DFT results

We ran r2SCAN shifted to the HSE06 gap on tetragonal RbCaH₂F (P4/mmm) and found that its photon energy at which the direct absorption coefficient reaches 1 μm⁻¹ is 4.27 eV, its calculated onset energy in excess of the band gap Eg is 0.03 eV, its photon energy at which the direct absorption coefficient reaches 10 μm⁻¹ is 5.74 eV, its absorption coefficient at 589 nm from direct transitions is 0.00 per μm and its theoretical maximum power conversion efficiency of a 0.5 μm thick solar cell from direct absorption is 0.0 %.
When rhombohedral Na₂Mn(CO₃)₂ (R3̄) is calculated with r2SCAN+U shifted to the HSE06 gap, the photon energy at which the direct absorption coefficient reaches 1 μm⁻¹ is 5.47 eV, the calculated onset energy in excess of the band gap Eg is 0.34 eV, the photon energy at which the direct absorption coefficient reaches 10 μm⁻¹ is 5.80 eV, the absorption coefficient at 589 nm from direct transitions is 0.00 per μm and the theoretical maximum power conversion efficiency of a 0.5 μm thick solar cell from direct absorption is 0.0 %.
When orthorhombic Ca₂SnO₄ (Pbam) is calculated with r2SCAN shifted to the HSE06 gap, the photon energy at which the direct absorption coefficient reaches 1 μm⁻¹ is 4.68 eV, the calculated onset energy in excess of the band gap Eg is 0.18 eV, the photon energy at which the direct absorption coefficient reaches 10 μm⁻¹ is 5.57 eV, the absorption coefficient at 589 nm from direct transitions is 0.00 per μm and the theoretical maximum power conversion efficiency of a 0.5 μm thick solar cell from direct absorption is 0.0 %.
When NaNbO3 (Pmn21) is calculated with r2SCAN shifted to the HSE06 gap, the photon energy at which the direct absorption coefficient reaches 1 μm⁻¹ is 4.23 eV, the calculated onset energy in excess of the band gap Eg is 0.47 eV, the photon energy at which the direct absorption coefficient reaches 10 μm⁻¹ is 4.54 eV, the absorption coefficient at 589 nm from direct transitions is 0.00 per μm and the theoretical maximum power conversion efficiency of a 0.5 μm thick solar cell from direct absorption is 0.0 %.
We ran r2SCAN+rVV10 shifted to the HSE06 gap on C10H24BrN2NaO5 (C2) and found that its photon energy at which the direct absorption coefficient reaches 1 μm⁻¹ is 6.50 eV, its calculated onset energy in excess of the band gap Eg is 0.07 eV, its photon energy at which the direct absorption coefficient reaches 10 μm⁻¹ is 6.77 eV, its absorption coefficient at 589 nm from direct transitions is 0.00 per μm and its theoretical maximum power conversion efficiency of a 0.5 μm thick solar cell from direct absorption is 0.0 %.
When trigonal RbGaVF₆ (P312) is calculated with r2SCAN+U shifted to the HSE06 gap, the photon energy at which the direct absorption coefficient reaches 1 μm⁻¹ is 4.84 eV, the calculated onset energy in excess of the band gap Eg is 1.69 eV, the photon energy at which the direct absorption coefficient reaches 10 μm⁻¹ is 8.83 eV, the absorption coefficient at 589 nm from direct transitions is 0.00 per μm and the theoretical maximum power conversion efficiency of a 0.5 μm thick solar cell from direct absorption is 0.3 %.
We ran r2SCAN+rVV10 shifted to the HSE06 gap on rhombohedral AgPF₆ (R3̄m) and found that its photon energy at which the direct absorption coefficient reaches 1 μm⁻¹ is 6.78 eV, its calculated onset energy in excess of the band gap Eg is 0.98 eV, its photon energy at which the direct absorption coefficient reaches 10 μm⁻¹ is 9.21 eV, its absorption coefficient at 589 nm from direct transitions is 0.00 per μm and its theoretical maximum power conversion efficiency of a 0.5 μm thick solar cell from direct absorption is 0.0 %.
When tetragonal Na₂CoP₂O₇ (P4₂/mnm) is calculated with r2SCAN+U shifted to the HSE06 gap, the photon energy at which the direct absorption coefficient reaches 1 μm⁻¹ is 5.27 eV, the calculated onset energy in excess of the band gap Eg is 0.13 eV, the photon energy at which the direct absorption coefficient reaches 10 μm⁻¹ is 6.38 eV, the absorption coefficient at 589 nm from direct transitions is 0.00 per μm and the theoretical maximum power conversion efficiency of a 0.5 μm thick solar cell from direct absorption is 0.0 %.